With r2SCAN+rVV10, we obtain for the (010) Mg2CdTe3 surface (space group No. 9) (MgCdTe2 termination above Mg2Te2) a displacement of surface tellurium atoms away from the middle of the slab of 0.20 angstrom, a displacement of surface cadmium atoms away from the middle of the slab of -0.58 angstrom and a displacement of surface magnesium atoms away from the middle of the slab of -0.54 angstrom.